Within DFT (r2SCAN), orthorhombic Rh$_{3}$Zn$_{2}$Ge (space group Cmmm) is found to have a resistivity times mean free path along worst axis of 19.5 ×10⁻¹⁶ Ω m².
Within DFT (r2SCAN), Nb4V3Mo4 (space group C2/m) is found to have a resistivity times mean free path along worst axis of 8.49 ×10⁻¹⁶ Ω m².
Within DFT (r2SCAN), orthorhombic ThZr$_{2}$Sn (space group Cmcm) is found to have a resistivity times mean free path along worst axis of 50.2 ×10⁻¹⁶ Ω m².
Within DFT (r2SCAN), rhombohedral Sc$_{8}$P$_{3}$Te$_{4}$S (space group R$\bar{3}$m) is found to have a resistivity times mean free path along worst axis of 56.5 ×10⁻¹⁶ Ω m².
Within DFT (r2SCAN), Ca2Zn3Ge (space group Fmmm) is found to have a resistivity times mean free path along worst axis of 26.7 ×10⁻¹⁶ Ω m².
Within DFT (r2SCAN), SrAu2Sn2 (space group P4/nmm) is found to have a resistivity times mean free path along worst axis of 24.7 ×10⁻¹⁶ Ω m².
tetragonal Mg$_{5}$PdIn$_{2}$Ga$_{2}$ (space group P4/mbm) was studied in DFT (r2SCAN), where its resistivity times mean free path along worst axis equals 20.4 ×10⁻¹⁶ Ω m².
Au6GaSi (space group P-1) was studied in DFT (r2SCAN), where its resistivity times mean free path along worst axis equals 14.5 ×10⁻¹⁶ Ω m².